Crystal & Symmetry & Method & Result \\
\hline
BaMgAu & P4/nmm & r²SCAN+rVV10 & cell volume 176.5 Å³; number of atoms in the cell 6; volume per atom 29.41 Å³ \\
lithium trisulfide (Li2S3) & #36 & r2SCAN meta-GGA & cell volume 377.8 Å³; number of atoms in the cell 20 \\
Li3Pb & #225 & SCAN & cell volume 293.9 Å³; number of atoms in the cell 16; volume per atom 18.37 Å³ \\
ThFe2GeSi & I4mm & r2SCAN meta-GGA & cell volume (10 atoms) 170.5 Å³ \\